Simulation summary

* C$_{16}$H$_{20}$Cl$_{2}$CuN$_{4}$O$_{10}$ in P$\bar{1}$: HSE06 calculated band gap 3.93 eV